DFT results

crystal  space group  case  theory  remark  result  experiment
CrNa2O2  P-3m1  -  r²SCAN, from the optical spectrum  -  free-carrier plasma energy 3.42 eV  -
MoTaHf2Ge2  Pmc2_1  -  DFT-r2SCAN  -  unit-cell parameter a 3.564 Å; b lattice parameter 8.435 Å; lattice parameter c 6.988 Å; density ρ 12.32 g/cm^3; avg. NN distance rNN 2.647 Å  -
cubic Sc2O3  Ia-3  Sc-site vacancy neighboring a H interstitial defect  PBE0  the host may rearrange around v_Sc–H_i(+1)  association energy (V_Sc⁰ + H_i⁺¹ → (V_Sc–H_i)⁺¹, isolated defects minus complex) 1.14 eV  -
NaCl-type TmAs  -  -  revPBE+D3  -  formation energy from the elements -1.6 eV atom⁻¹  formation enthalpy = -72.8 kcal/mol (NaCl structure)
NiMn2Ti3P6O24  R3  -  r²SCAN+U  -  E above hull 12 meV atom⁻¹; density ρ 3.30 g/cm^3  -
Ti3Au5  P4/mmm  -  DFT (LDA)  -  density of electronic states g(E) within roughly 0.2 eV on either side of the Fermi level 0.962 states/eV per atom; maximum local spin moment 0.000 μ_B  -
MgTl2Br8  C2/c  -  r²SCAN+rVV10  -  formation energy from the elements -0.8 eV atom⁻¹  -
ZnBa2AsN  P2_1/m  -  r²SCAN+rVV10  -  volume per atom 26 Å3/atom  -